Simulation summary

- Rb₄K₂Co₂O₅ (C2/m, #12): PBE+U cell volume (26 atoms) 568.6 Å³, volume per atom 21.87 Å³
- GeZr₂SiO₈ (Imm2, #44): MACE-MPA-0 (machine-learned potential) unit cell volume 528.6 Å³, number of formula units Z 4
- Sr₃CuAg₂As₃ (R32, #155): r2SCAN+rVV10 unit cell volume (hexagonal axes) 647.4 Å³, number of atoms in the cell 27
- In₂GaBN₄ (P3m1, #156): DFT (PBEsol) unit cell volume (8 atoms) 96.08 Å³
- Al₂S₂Se (Imm2, #44): DFT (PBEsol) cell volume 222.4 Å³, number of atoms in the cell 10
- Pb₃SeTe₂ (P3̄m1, #164): DFT (PBEsol) cell volume 188.9 Å³, number of formula units Z 1
- HfZrGe₂O₈ (Cmm2, #35): MACE-MPA-0+D3(BJ) (machine-learned potential) volume of the conventional unit cell 266.7 Å³, number of formula units Z 2
- Ta₅Mn₄Rh (P4/mmm, #123): DFT (PBEsol) volume of the unit cell 142.2 Å³, number of atoms in the cell 10, volume per atom 14.22 Å³
- ZnInGaTe₄ (I4̄, #82): r2SCAN+D3(BJ) cell volume (14 atoms) 443.0 Å³
- Ir₇RhNi₂ (P3m1, #156): hybrid DFT (HSE06) cell volume (Z = 1) 133.7 Å³
- ScGaAl₂N₄ (I4̄, #82): PET-OMat-S (machine-learned potential) unit-cell volume 190.0 Å³, number of formula units Z 2
- NaAg₂Cl₃ (I4/mmm, #139): DFT (LDA) unit cell volume 234.3 Å³, number of formula units Z 2
- ZrPtGe (Pnma, #62): DFT (r2SCAN) unit-cell volume 205.5 Å³, number of atoms in the cell 12
- Ti₄NiCu (P4/mmm, #123): MACE-MPA-0 (machine-learned potential) unit cell volume (Z = 1) 90.44 Å³
- Au₂Se₃ (Fdd2, #43): SevenNet-l3i5 (machine-learned potential) conventional cell volume 989.9 Å³, number of atoms in the cell 40
- Ti₂TaNi₉ (P4/mmm, #123): DFT (r2SCAN) volume of the unit cell 139.8 Å³, number of formula units Z 1, volume per atom 11.65 Å³
- Pb₃S₂Se (I4/mmm, #139): hybrid DFT (HSE06) unit cell volume (Z = 2) 330.3 Å³, volume per atom 27.52 Å³
- Mg2CdBi2 (P21/m): r2SCAN+rVV10 unit cell volume (10 atoms) 277.5 Å³, volume per atom 27.75 Å³
- HfMn₃CuZn (R3m, #160): N12 cell volume (hexagonal axes, 18 atoms) 230.7 Å³
- Rb₄O₈ICl₃ (Imm2, #44): PET-OMAD-S (machine-learned potential) unit cell volume 650.3 Å³, number of atoms in the cell 32
- K3Rb3H4Cl2 (C2): DFT (PBEsol) cell volume 660.3 Å³, number of formula units Z 2, volume per atom 27.51 Å³
- UI2Cl (Cmcm): r2SCAN+rVV10 volume of the unit cell 559.8 Å³, number of formula units Z 4, volume per atom 34.99 Å³
- Ta₂Ti₃WRu₆ (Immm, #71): HISS volume of the unit cell 353.5 Å³, number of atoms in the cell 24
- HfSnSi₂O₈ (Immm, #71): RPBE volume of the conventional unit cell 254.5 Å³, number of formula units Z 2